According to r2SCAN meta-GGA, Mn4Ni15Ga (#123) has a magnetic moment of 23.10 μB/formula unit.